First-principles data

GGA-PBEsol gives CrMo₇N₈ in P3m1, No. 156 a unit cell volume (Z = 1) of 154.1 Å³. vdW-DF-C09 gives Cs₄Na₄PoTe₃ in I4mm, No. 107 a unit cell volume (Z = 2) of 945.9 Å³.